a learned potential run on amorphous Si92Sc8 oxynitride with 36% N finished: density = 2.661 g/cm³, number density = 77.786 atoms/nm³, mean coordination of the cations = 4.092
r2SCAN+U run on MgO6W2 (Pmn21) finished: largest spin moment within a sphere = 0.40 μB, mean spin splitting in the top 1 eV of filled states = 0.016 eV, mean spin splitting in the bottom 1 eV of empty states = 0.021 eV, best other order less best altermagnet = 3.3 meV per magnetic atom
r2SCAN+rVV10 run on RhSeF (P3m1), at 300 K finished: median speed (heat carriers along the best direction) = 2.4 km/s, median lifetime (heat carriers along the best direction) = 12 ps
r2SCAN+rVV10 run on cubic TiN(100) on top of orthorhombic FeB(110) finished: work of separation = 2.19 J/m², shortest distance across = 2.14 Å, contact potential = -2.12 eV
r2SCAN+rVV10 run on Ac2K2S6U (C2/m) finished: other spins edge below the valence band top = 1.48 eV, other spins edge above the conduction band bottom = 0.71 eV
r2SCANh run on Ca16O48PSn15 (P-1) finished: formation energy = -2.47 eV/atom
DFT-r2SCAN run on N3Na2Np (C2/m) finished: mean Bader basin volume (Na) = 8.8 Å³, mean Bader basin volume (Np) = 14.8 Å³, mean Bader basin volume (N) = 17.2 Å³
r2SCAN+rVV10 run on tetragonal Cu2ZnGeSe4(001) on top of cubic ZnSe(100) finished: work of separation = 1.11 J/m², shortest distance across = 2.38 Å, interface dipole = -0.585 eV
r2SCAN+U run on FeNa4O6Pt (C2), at 300 K finished: median free path (heat carriers) = 25 nm, median speed (heat carriers) = 3.2 km/s, median lifetime (heat carriers) = 7.5 ps
r2SCAN+rVV10 run on hexagonal GaN(0001)B on top of hexagonal MoSe2(0001), fit 2 finished: work of separation = 0.606 J/m², shortest distance across = 2.46 Å, interface dipole = 0.225 eV
DFT-r2SCAN run on PdRhSe3 (R-3) finished: volume = 19.8 Å³/atom
DFT-r2SCAN run on CuLa3 (Imm2) finished: formation energy = -0.04 eV/atom
r2SCAN with HSE06 band edges run on tetragonal zircon BVO, Pb_Bi finished: zero phonon line (electron capture at charge 0) = 2.84 eV, relaxation energy (electron capture at charge 0) = 0.64 eV, mean phonon energy (electron capture at charge 0) = 71 meV, lower bound on the Huang Rhys factor (electron capture at charge 0) = 9.0, classical barrier to nonradiative capture (electron capture at charge 0) = 1.89 eV, emission peak if radiative (electron capture at charge 0) = 2.20 eV
DFT-r2SCAN run on Al2MnMo (P4mm) finished: mean spins within spheres (Mn) = 0.49 μB
r2SCAN+U run on CaCrF5 (C2/c) finished: rms displacement along one axis at 0 K (Ca) = 0.047 Å, rms displacement along one axis at 0 K (Cr) = 0.038 Å, rms displacement along one axis at 0 K (F) = 0.069 Å
r2SCAN+U + SOC run on Li2NiO3 (C2/m) finished: undoped Seebeck coefficient (900 K) = -375 μV/K